We ran r2SCAN+rVV10 on the hexagonal Mg(10-10)/chalcopyrite CuBS2(101) interface and found that its d_min (film–substrate) is 2.41 Å and its interface dipole (ID) is -0.558 eV. We ran r2SCAN+rVV10 with HSE06 band edges on a cubic Si(100)/olivine-type BeAl2O4(101) heterostructure and found that its valence band offset ΔEv (positive if lower in BeAl2O4) is 4.09 eV and its conduction band offset ΔEc (positive if lower in BeAl2O4) is -3.20 eV.